First-principles data

HSE12s predicts that hexagonal AsN₂STi₄ [P6̄m2] has a cell volume V of 97.23 Å³ and a number of formula units Z of 1. WC gives trigonal O₈SiSrV₂ [P3̄] a cell volume V (12 atoms) of 160.1 Å³ and a volume per atom of 13.34 Å³. r2SCAN+U+rVV10 predicts that monoclinic I₄MnSr [C2/m] has a volume of the conventional unit cell (Z = 2) of 475.9 Å³ and a volume per atom of 39.66 Å³. r2SCAN meta-GGA gives Rb2Mg2W3O12 [P213] a unit cell volume of 1270 Å³ and a number of formula units Z of 4. r2SCAN meta-GGA predicts that orthorhombic B₂BaMg₂O₆ [Fddd] has a unit cell volume (Z = 8) of 1208 Å³. r2SCAN+rVV10 gives BaSrMgAsP [Cmc21] a volume of the conventional unit cell (20 atoms) of 581.2 Å³ and a volume per atom of 29.06 Å³. PET-OMAD-S (machine-learned potential) predicts that GaAlSTe2 [Cc] has a cell volume V (20 atoms) of 561.0 Å³ and a volume per atom of 28.05 Å³. r2SCAN+rVV10 predicts that Ba2ZnN2 [Ibam] has a volume of the unit cell of 375.8 Å³ and a number of formula units Z of 4. r2SCAN meta-GGA predicts that trigonal ClCu₂S [P3̄m1] has a unit cell volume of 149.2 Å³, a number of formula units Z of 2 and a volume per atom of 18.65 Å³. r2SCAN+rVV10 predicts that InGe2SbTe5 [P3m1] has a cell volume of 265.4 Å³ and a number of formula units Z of 1. r2SCAN meta-GGA predicts that orthorhombic BeMnN₄Sr₂ [Cmc2₁] has a conventional cell volume (32 atoms) of 423.7 Å³. MACE-MPA-0 (machine-learned potential) predicts that trigonal Ba₃HfO₉Ti₂ [P3̄m1] has a volume of the unit cell (15 atoms) of 205.1 Å³.